Computed values

compound & space group & theory & remark & result \\
\hline
CuMg$_{2}$BS$_{4}$ & Pmn2$_{1}$, orthorhombic & r²SCAN & - & volume of the conventional unit cell (Z = 2) 290.7 Å³ \\
nitrogen (N) & P$\bar{1}$, triclinic & rev-vdW-DF2 & doubtful & volume of the conventional unit cell (4 atoms) 83.90 Å³; volume per atom 20.98 Å³ \\
InAlSnCl$_{6}$ & Pc, monoclinic & r²SCAN & - & volume of the conventional unit cell (18 atoms) 598.9 Å³ \\
Bi$_{3}$SbS$_{2}$Te$_{4}$ & Cm, monoclinic & r2SCAN+rVV10 & - & volume of the conventional unit cell (Z = 2) 628.8 Å³ \\
WO3 & P4/nmm & r²SCAN & - & volume of the conventional unit cell 111.6 Å³; number of formula units Z 2 \\
ordered Sr$_{1.5}$Ca$_{0.5}$SnO$_{4}$ & Pm, monoclinic & r2SCAN+D3(BJ)-ATM & - & volume of the conventional unit cell (14 atoms) 199.6 Å³; volume per atom 14.25 Å³ \\
NaAlTi$_{2}$O$_{6}$ & R$\bar{3}$, rhombohedral & r²SCAN & - & volume of the conventional unit cell (hexagonal axes) 636.0 Å³; number of formula units Z 6 \\
Ti$_{5}$CN$_{4}$ & I4/mmm, tetragonal & PET-OMAD-S (machine-learned potential) & - & volume of the conventional unit cell 187.8 Å³; number of atoms in the cell 20; volume per atom 9.389 Å³ \\
TiMn2P2 & I4/mmm & PBEsol & - & volume of the conventional unit cell (10 atoms) 122.9 Å³; volume per atom 12.29 Å³ \\
Ta$_{4}$W$_{3}$ & P6/mmm, hexagonal & LDA & - & volume of the conventional unit cell 119.8 Å³; number of atoms in the cell 7; volume per atom 17.11 Å³ \\
Sc$_{5}$PTe$_{4}$ & Immm, orthorhombic & HSE06 & - & volume of the conventional unit cell (Z = 2) 475.4 Å³ \\
ScTaN$_{2}$O & Pmc2$_{1}$, orthorhombic & MACE-MPA-0 (machine-learned potential) & - & volume of the conventional unit cell (Z = 2) 122.7 Å³ \\
HfTiNb$_{2}$Si$_{8}$ & P2, monoclinic & SevenNet-0 (machine-learned potential) & - & volume of the conventional unit cell 181.1 Å³; number of formula units Z 1 \\
AuTaS$_{3}$ & Cmcm, orthorhombic & r²SCAN & - & volume of the conventional unit cell (20 atoms) 372.0 Å³; volume per atom 18.60 Å³ \\
Au$_{2}$ZnGa & C2/c, monoclinic & r²SCAN & - & volume of the conventional unit cell (Z = 4) 281.8 Å³ \\
SrH$_{2}$CaO$_{2}$BrCl & Cm, monoclinic & MACE-MPA-0 (machine-learned potential) & - & volume of the conventional unit cell 312.3 Å³; number of formula units Z 2 \\
La$_{2}$Pa$_{2}$TiN$_{5}$ & Immm, orthorhombic & r²SCAN & - & volume of the conventional unit cell 311.8 Å³; number of formula units Z 2; volume per atom 15.59 Å³ \\
CdTiGeO$_{5}$ & Cc, monoclinic & r²SCAN & - & volume of the conventional unit cell (Z = 4) 383.7 Å³; volume per atom 11.99 Å³ \\
Ta3NbN4 & Imm2 & r²SCAN & - & volume of the conventional unit cell 173.3 Å³; number of atoms in the cell 16 \\
BiIn$_{3}$O$_{6}$ & R3, rhombohedral & SevenNet-0 (machine-learned potential) & - & volume of the conventional unit cell (hexagonal axes) 423.0 Å³; number of atoms in the cell 30 \\
vacancy-ordered double perovskite rubidium hexachlorostannate & - & r2SCAN+D3(BJ)-ATM & - & volume of the conventional unit cell 1024 Å³; number of formula units Z 4 \\
yellow-phase cesium tin iodide & - & BLYP & - & volume of the conventional unit cell 1060 Å³; number of formula units Z 4 \\
Zr$_{7}$NbPd$_{2}$ & Amm2, orthorhombic & PET-MAD-S 1.6 (machine-learned potential) & - & volume of the conventional unit cell (20 atoms) 412.7 Å³ \\
Hg$_{4}$OTe$_{3}$ & P3m1, trigonal & vdW-DF2 & - & volume of the conventional unit cell (Z = 1) 283.7 Å³ \\